optB88-vdW run on CuPt-ordered In2AsSb finished: conventional cell volume (hexagonal axes, 12 atoms) = 402.0 Å³
DFT (r2SCAN) run on MnCo2Ga4 (R-3m) finished: volume of the conventional unit cell (hexagonal axes, 21 atoms) = 279.5 Å³, volume per atom = 13.31 Å³
DFT-PBEsol run on HfGeO4 (I-4m2) finished: unit cell volume (Z = 2) = 146.9 Å³
DFT (r2SCAN) run on BaMgCoN2 (C2/m) finished: unit cell volume (Z = 4) = 348.8 Å³
DFT (r2SCAN) run on Ba2YTiO6 (Fm-3m) finished: cell volume V (Z = 4) = 590.8 Å³
hybrid DFT (HSE06) run on WHfVO6 (P2) finished: unit cell volume = 200.7 Å³, number of formula units Z = 1, volume per atom = 22.30 Å³
revPBE run on SrBF4I (F-43m) finished: unit cell volume = 552.0 Å³, number of atoms in the cell = 28, volume per atom = 19.71 Å³
hybrid DFT (HSE06) run on Rb4SnPbAs4 (I222) finished: volume of the conventional unit cell = 758.5 Å³, number of formula units Z = 2, volume per atom = 37.93 Å³
r2SCAN+D4 run on Mn5Si3-type Y5Si3 finished: cell volume = 393.0 Å³, number of formula units Z = 2
SOGGA11 run on L12 Pd3Sn (Pm-3m) finished: cell volume (Z = 1) = 66.05 Å³, volume per atom = 16.51 Å³
DFT (r2SCAN) run on LaAg4Zn (Cmmm) finished: cell volume (Z = 2) = 246.7 Å³
hybrid DFT (HSE06) run on CoCuGa2 (I-4m2) finished: unit cell volume (8 atoms) = 99.81 Å³, volume per atom = 12.48 Å³